Calculated properties

According to PBEsol, NaTlFe2O4 [C2] has a conventional cell volume (Z = 2) of 280.3 Å³ and a volume per atom of 17.52 Å³.
At the r2SCAN+U level, Co2Te3O8 [C2/c] shows a conventional cell volume (52 atoms) of 764.9 Å³.
According to MS2, FeMo2Mn [F-43m] (remark: doubtful) has a unit-cell volume of 217.2 Å³ and a number of atoms in the cell of 16.
According to r2SCAN+rVV10, Hg4CdGa2Te8 [I-4m2] has a volume of the unit cell of 993.0 Å³, a number of formula units Z of 2 and a volume per atom of 33.10 Å³.
At the PBE+U level, Ag3NiF6 [Fm-3m] shows a cell volume of 580.0 Å³ and a number of formula units Z of 4.
According to r2SCAN, Ta2NbGe4Si2 [C222] has a unit cell volume (18 atoms) of 279.6 Å³.
According to r2SCAN+U, ZnZrGeO5 [Pbam] has a cell volume V of 332.8 Å³ and a number of formula units Z of 4.
According to SevenNet-l3i5 (machine-learned potential), Cd2Zn6SeSTe6 [Cm] has a conventional cell volume of 933.5 Å³ and a number of atoms in the cell of 32.
According to PBEsol, ScInGa2N4 [Cm] has a unit cell volume of 172.0 Å³, a number of formula units Z of 2 and a volume per atom of 10.75 Å³.
According to r2SCAN, GaPON2 [Cm] has a unit cell volume (Z = 2) of 124.7 Å³.
At the r2SCAN+SOC level, MgCdHg2Se4 [P3m1] shows a conventional cell volume of 227.3 Å³ and a number of atoms in the cell of 8.
At the PET-OMat-S (machine-learned potential) level, Pd5Pt [P-62m] shows a unit cell volume of 92.33 Å³, a number of formula units Z of 1 and a volume per atom of 15.39 Å³.